Simulation summary

crystal, symmetry, system, functional, remark, result
VNiRhPt, I-4m2, -, r2SCAN meta-GGA, -, V spin moment magnitude (with SOC) 0.47 μ_B; Ni spin moment magnitude (with SOC) 0.43 μ_B
Zr3Cu4Ge4, Immm, -, DFT (PBEsol), -, calculated density 8.03 g/cm3; energy relative to competing phases 19 meV/atom; N(E_F) 0.46 per eV per atom
Pd5Ag5Au2, C2/m, -, r2SCAN meta-GGA, "metallic, and in good metals electrons carry most of the heat", K/G 3.29; longitudinal wave speed c_L 4.01 km s⁻¹; transverse wave speed c_T 1.87 km s⁻¹; average speed of sound 2.10 km s⁻¹; Debye temp. 247 K; minimum phonon thermal conductivity 0.67 W m-1 K-1
M-type GdTaO4, C2/c, "Nb on the Gd site, 1 in 4", r2SCAN meta-GGA, -, net spin magnetisation per cell 23 μ_B; highest spin magnetic moment among all atomic sites 6.929 μ_B
FeGaRh2O6, P-6m2, -, r²SCAN+U, -, largest atom-resolved magnetic moment 3.69 μ_B; μ_0M 0.00 T; E(lowest non-FM order) − E(FM) -279 meV per magnetic atom
Ta3Mo2Mn, Cmmm, -, r2SCAN meta-GGA, -, DOS(E_F) (with SOC) 0.57 per eV per atom
α-MoGe2(001) on a hexagonal MoTe2(0001) substrate, -, -, r²SCAN+rVV10, this method failed a lab check: work of separation, interfacial work of separation 1.10 J/m^2
V2FePt6, P-62m, -, r2SCAN meta-GGA, -, vanadium electric field gradient (V_zz) 2.49 ×10²¹ V/m²; V quadrupolar asymmetry parameter η_Q 0.13; V quadrupolar coupling magnitude 3.13 MHz; V NQR frequency ν_NQR (highest line) 0.670 MHz; iron electric field gradient (V_zz) 4.25 ×10²¹ V/m²; Fe quadrupolar asymmetry parameter η_Q 0.01
ZrV3B4, Pmm2, -, r2SCAN meta-GGA, -, 450 nm reflectance 50 %; 550 nm reflectance 49 %; 633 nm reflectance 52 %; 650 nm reflectance 52 %
KGaSnTe3, Cmcm, -, r²SCAN+rVV10, -, "ε″ (interband, 0.5 eV) 7.2; ε″ (interband, 0.75 eV) 4.5; ε″ (interband, 1 eV) 3.9; ε″ (interband, 1.25 eV) 1.9; ε″ (interband, 1.5 eV) 1.4; ε″ (interband, 2 eV) 6.1"
AgGa(SO4)2, C2/m, conduction electrons, r²SCAN+SOC, -, (PF/τ)_max (300 K) 2.9 ×10¹⁰ W/(m K² s); (PF/τ)_max (600 K) 8.1 ×10¹⁰ W/(m K² s); (PF/τ)_max (900 K) 15 ×10¹⁰ W/(m K² s)
La3Au3Bi4, I-43d, "temperature: 900, bands: hse06, carriers: holes, doping: 19", phonons at Γ and the response to a field (r²SCAN), -, static dielectric constant used in AMSET 35.2; effective energy of the polar optical phonons 12 meV
Sc4CoRu2Sn, R-3m, -, r2SCAN meta-GGA, -, bulk modulus 118 GPa
orthorhombic YFeO3, Pnma, "neutral Fe vacancy, Fe-rich", r²SCAN+U, -, change in net magnetisation 2 μ_B
PbTi2O5, Pmmn, -, DFT (PBEsol), -, "calculated density 5.792 g/cm3; mean nearest-neighbour distance 1.904 Å; cell parameter a 3.708 Å; lattice constant b 11.56 Å; lattice parameter c 5.120 Å; ⟨d_NN⟩ (Pb site, 8-fold coordination) 2.623 Å"
PtAs, P-3m1, -, r2SCAN meta-GGA, -, bare Drude plasma energy 6.89 eV; smallest eigenvalue of the unscreened plasma frequency tensor 5.85 eV; lowest plasmon energy ħω_pl 16.42 eV; plasmonic quality factor −ε_1/ε_2 at 633 nm 0.01; absorptance averaged over the solar spectrum in the opaque limit 33 %; visible transmittance T_vis at a film thickness of 10 nm 19 %
Rb2KTiBr6, Pmmn, -, r²SCAN+U+rVV10, -, K quadrupolar coupling magnitude 1.04 MHz; K NQR frequency ν_NQR (highest line) 0.549 MHz; titanium electric field gradient (V_zz) 8.62 ×10²¹ V/m²; Ti quadrupolar asymmetry parameter η_Q 0.07; Ti quadrupolar coupling magnitude 51.5 MHz; Ti NQR frequency ν_NQR (highest line) 11.0 MHz
Na2S5, Pnma, holes, r²SCAN+SOC, -, thermopower S with 1e+18 carriers/cm³ at 300 K 643 uV/K; thermopower S with 1e+19 carriers/cm³ at 300 K 445 uV/K; thermopower S with 1e+20 carriers/cm³ at 300 K 252 uV/K; thermopower S with 1e+21 carriers/cm³ at 300 K 78 uV/K
(011)-oriented Th5As4Se surface, Immm, -, r²SCAN+rVV10, -, surface energy γ 1.3 J/m^2
BaMgCu2P2, P-3m1, "+3% biaxial strain in the (10-10) plane, other dimensions held", HSE06 hybrid DFT, -, theoretical band gap 0.0 eV
LaRhGa11, C2/m, -, r2SCAN meta-GGA, -, "ε″ (interband, 0.5 eV) 144; ε″ (interband, 0.75 eV) 121; ε″ (interband, 1 eV) 78; ε″ (interband, 1.25 eV) 56; ε″ (interband, 1.5 eV) 47; ε″ (interband, 2 eV) 30"
CaInI3, Cmcm, -, DD-r²SCANH, -, theoretical min. direct gap 4.369 eV
GdMgIn, P-62m, -, r2SCAN meta-GGA, -, logarithmic volume derivative of the magnetic moment 0.05; incompressibility K 55.8 GPa
Ca3CoNb2O9, P21/c, -, r²SCAN+U, -, volume per atom 12 Å³/atom